derived from HSE06 and from an estimate of the branch point (r2SCAN+rVV10) predicts that BaGe2 in Pnma has a shifted charge neutrality level (CNL) relative to the CBM of -0.682 eV.